Calculations on interstitial N in YSi3N5 (space group P212121) (in the growth that favours it most) with r2SCAN with HSE06 band edges yield a formation energy for EF in the middle of the band gap of 4.40 eV.